PrBO3 (Pnma), B vacancy, in the growth that favours it most
functional: r²SCAN with HSE06 band edges
formation energy with Fermi level at valence band top (charge +2): -0.01 eV
formation energy with Fermi level at valence band top (charge +1): 0.77 eV
formation energy with Fermi level at valence band top (charge 0): 3.27 eV
formation energy with Fermi level at valence band top (charge -1): 5.34 eV
formation energy with Fermi level at valence band top (charge -2): 8.12 eV
formation energy with Fermi level at valence band top (charge -3): 11.06 eV